LaMoN3 (space group Pm) by r2SCAN → average Bader charge of La 2.00 e, average Bader charge of Mo 2.29 e, average Bader charge of N -1.43 e
LaTi4Se8 (space group C2) by r2SCAN → net magnetic moment μ 0.0 μB/atom
Sb2 Se5 Sn2 (space group P-3m1, No. 164) by optB86b-vdW → volume 27 Å^3/atom
Mo2 Nb2 Zr1 (001) (space group Cmcm, No. 63), 7.0 Å thick film by LDA → DOS near E_F (about ±0.2 eV) 1.227 states/eV per atom